{"formula": "Cs3TaS4", "sg": "I-43m, cubic", "case": "with the lattice vectors of Tl3TaS4", "xc": "PET-OMat-S (machine-learned potential)", "minimum optical phonon frequency ω_min at the Γ point (imaginary modes negative) [cm⁻¹]": 47.18}